PbUO2F4 (space group C2/m) | r²SCAN | D_calc 6.81 g/cc | energy relative to competing phases -17 meV atom⁻¹ | cohesion energy 5.33 eV/atom
Ag (space group #225), biaxially strained by -3% in the (001) plane | PBEsol | D_calc 10.94 g/cc | mean nearest-neighbour distance 2.780 Å | shortest Ag–X distance (X in the first shell) 2.780 Å | maximum first-shell Ag–neighbour separation r_max 2.890 Å | strain perpendicular to the (001) plane 4.543 %; vs experiment: unstrained Ag (Fm-3m): density = 10490 kg/m³ (>99% pure)
Rb3VF6 (space group R-3m) | r2SCAN+U | D_calc 3.60 g/cc | energy relative to competing phases 8 meV atom⁻¹
HfIrGa (space group P-62m) | PBE | D_calc 14.36 g/cc | energy relative to competing phases -130 meV atom⁻¹ | cohesion energy 6.28 eV/atom | density of states at the Fermi energy 0.45 per eV per atom